OFR2 gives LaCo2 (space group Fd-3m) (spins alternating (001) planes) (remark: doubtful: it includes the strain energy of another functional's geometry) an energy relative to the ferromagnetic start of 19.39 meV per Co atom.